r²SCAN+rVV10 run on CdSbP (I212121), (110) surface finished: surface ionisation energy I at the semilocal level = 4.15 eV, surface electron affinity (semilocal DFT) = 3.93 eV
r²SCAN+U run on rhombohedral double perovskite OsCrSr2O6 finished: Sr RMS displacement per axis at 0 K = 0.040 angstrom, Cr RMS displacement per axis at 0 K = 0.035 angstrom, Os RMS displacement per axis at 0 K = 0.024 angstrom, O RMS displacement per axis at 0 K = 0.058 angstrom